Calculated properties

Formula  Space group  Theory  Remark  Total spin moment [μB per formula unit]
AlGa$_{2}$InO$_{6}$  C2/c  r2SCAN+rVV10  -  0.00
OSi$_{3}$U$_{5}$  P6$_{3}$/mcm  DFT-r2SCAN  -  2.35
AlFeO$_{6}$Sr$_{2}$  P4/mmm  DFT-r2SCAN  -  3.41
CoPbS$_{2}$  P4/nmm  DFT-r2SCAN  another spin order may be lower  1.67